Calculated properties

cubic TaGe in No. 198 by r2SCAN → temperature coefficient of resistivity at 300 K 0.36 % per K, electrical resistivity at 77 K 3.3 micro-ohm cm, 300 K resistivity of a 8 nm line along the most conductive of the three axes 43 micro-ohm cm, current-weighted average electron MFP ⟨ℓ⟩ at 300 K 8.4 nm, Drude relaxation time at 300 K 13 fs, κe (Wiedemann–Franz, 300 K) 36 W m-1 K-1
tetragonal LaCuSb2 in No. 129 by PBEsol with spin–orbit coupling → temperature coefficient of resistivity at 300 K 0.35 % per K, electrical resistivity at 77 K 5.5 micro-ohm cm, 300 K resistivity of a 8 nm line along the most conductive of the three axes 42 micro-ohm cm, current-weighted average electron MFP ⟨ℓ⟩ at 300 K 7.7 nm, Drude relaxation time at 300 K 8.8 fs, κe (Wiedemann–Franz, 300 K) 27 W m-1 K-1
orthorhombic Ir2Si in No. 62 by r2SCAN → temperature coefficient of resistivity at 300 K 0.36 % per K, electrical resistivity at 77 K 7.7 micro-ohm cm, 300 K resistivity of a 8 nm line along the most conductive of the three axes 60 micro-ohm cm, current-weighted average electron MFP ⟨ℓ⟩ at 300 K 4.5 nm, Drude relaxation time at 300 K 9.9 fs, κe (Wiedemann–Franz, 300 K) 16 W m-1 K-1
orthorhombic Y2GaP in No. 63 by r2SCAN → temperature coefficient of resistivity at 300 K 0.37 % per K, electrical resistivity at 77 K 5.9 micro-ohm cm, 300 K resistivity of a 8 nm line along the most conductive of the three axes 45 micro-ohm cm, current-weighted average electron MFP ⟨ℓ⟩ at 300 K 7.4 nm, Drude relaxation time at 300 K 14 fs, κe (Wiedemann–Franz, 300 K) 19 W m-1 K-1
tetragonal Sc2TiN3 in No. 139 by r2SCAN → temperature coefficient of resistivity at 300 K 0.45 % per K, electrical resistivity at 77 K 1.5 micro-ohm cm, 300 K resistivity of a 8 nm line along the most conductive of the three axes 25 micro-ohm cm, current-weighted average electron MFP ⟨ℓ⟩ at 300 K 8.4 nm, Drude relaxation time at 300 K 11 fs, κe (Wiedemann–Franz, 300 K) 40 W m-1 K-1
tetragonal Ta4WMo in No. 123 by PBEsol with spin–orbit coupling → temperature coefficient of resistivity at 300 K 0.36 % per K, electrical resistivity at 77 K 1.8 micro-ohm cm, 300 K resistivity of a 8 nm line along the most conductive of the three axes 17 micro-ohm cm, current-weighted average electron MFP ⟨ℓ⟩ at 300 K 7.0 nm, Drude relaxation time at 300 K 9.4 fs, κe (Wiedemann–Franz, 300 K) 64 W m-1 K-1
MAX-phase Ta2GaC by r2SCAN → temperature coefficient of resistivity at 300 K 0.39 % per K, electrical resistivity at 77 K 2.9 micro-ohm cm, 300 K resistivity of a 8 nm line along the most conductive of the three axes 25 micro-ohm cm, current-weighted average electron MFP ⟨ℓ⟩ at 300 K 7.3 nm, Drude relaxation time at 300 K 10 fs, κe (Wiedemann–Franz, 300 K) 38 W m-1 K-1
orthorhombic Lu3BC3 in No. 63 by r2SCAN → temperature coefficient of resistivity at 300 K 0.46 % per K, electrical resistivity at 77 K 3.9 micro-ohm cm, 300 K resistivity of a 8 nm line along the most conductive of the three axes 80 micro-ohm cm, current-weighted average electron MFP ⟨ℓ⟩ at 300 K 13 nm, Drude relaxation time at 300 K 25 fs, κe (Wiedemann–Franz, 300 K) 16 W m-1 K-1
hexagonal Y3Pd2AgIn3 in No. 189 by r2SCAN → temperature coefficient of resistivity at 300 K 0.35 % per K, electrical resistivity at 77 K 7.0 micro-ohm cm, 300 K resistivity of a 8 nm line along the most conductive of the three axes 26 micro-ohm cm, current-weighted average electron MFP ⟨ℓ⟩ at 300 K 6.3 nm, Drude relaxation time at 300 K 10 fs, κe (Wiedemann–Franz, 300 K) 21 W m-1 K-1
tetragonal YScAu4 in No. 123 by PBEsol with spin–orbit coupling → temperature coefficient of resistivity at 300 K 0.35 % per K, electrical resistivity at 77 K 2.5 micro-ohm cm, 300 K resistivity of a 8 nm line along the most conductive of the three axes 27 micro-ohm cm, current-weighted average electron MFP ⟨ℓ⟩ at 300 K 14 nm, Drude relaxation time at 300 K 21 fs, κe (Wiedemann–Franz, 300 K) 57 W m-1 K-1
D022 NbPd3 in I4/mmm by r2SCAN → temperature coefficient of resistivity at 300 K 0.36 % per K, electrical resistivity at 77 K 2.0 micro-ohm cm, 300 K resistivity of a 8 nm line along the most conductive of the three axes 23 micro-ohm cm, current-weighted average electron MFP ⟨ℓ⟩ at 300 K 12 nm, Drude relaxation time at 300 K 18 fs, κe (Wiedemann–Franz, 300 K) 56 W m-1 K-1
NbCu2 in P6/mmm by r2SCAN → temperature coefficient of resistivity at 300 K 0.37 % per K, electrical resistivity at 77 K 1.2 micro-ohm cm, 300 K resistivity of a 8 nm line along the most conductive of the three axes 5.2 micro-ohm cm, current-weighted average electron MFP ⟨ℓ⟩ at 300 K 15 nm, Drude relaxation time at 300 K 22 fs, κe (Wiedemann–Franz, 300 K) 77 W m-1 K-1
trigonal La3As2Te in No. 164 by PBEsol with spin–orbit coupling → temperature coefficient of resistivity at 300 K 0.35 % per K, electrical resistivity at 77 K 4.1 micro-ohm cm, 300 K resistivity of a 8 nm line along the most conductive of the three axes 50 micro-ohm cm, current-weighted average electron MFP ⟨ℓ⟩ at 300 K 14 nm, Drude relaxation time at 300 K 22 fs, κe (Wiedemann–Franz, 300 K) 31 W m-1 K-1
NiAs-type PtSb in No. 194 by PBEsol with spin–orbit coupling → temperature coefficient of resistivity at 300 K 0.34 % per K, electrical resistivity at 77 K 4.3 micro-ohm cm, 300 K resistivity of a 8 nm line along the most conductive of the three axes 32 micro-ohm cm, current-weighted average electron MFP ⟨ℓ⟩ at 300 K 6.3 nm, Drude relaxation time at 300 K 6.8 fs, κe (Wiedemann–Franz, 300 K) 37 W m-1 K-1
hexagonal Ti4GeN3 in No. 194 by r2SCAN → temperature coefficient of resistivity at 300 K 0.44 % per K, electrical resistivity at 77 K 2.7 micro-ohm cm, 300 K resistivity of a 8 nm line along the most conductive of the three axes 42 micro-ohm cm, current-weighted average electron MFP ⟨ℓ⟩ at 300 K 3.9 nm, Drude relaxation time at 300 K 8.1 fs, κe (Wiedemann–Franz, 300 K) 23 W m-1 K-1
orthorhombic Ca3Rh8B6 in No. 69 by r2SCAN → temperature coefficient of resistivity at 300 K 0.41 % per K, electrical resistivity at 77 K 3.0 micro-ohm cm, 300 K resistivity of a 8 nm line along the most conductive of the three axes 44 micro-ohm cm, current-weighted average electron MFP ⟨ℓ⟩ at 300 K 9.8 nm, Drude relaxation time at 300 K 17 fs, κe (Wiedemann–Franz, 300 K) 29 W m-1 K-1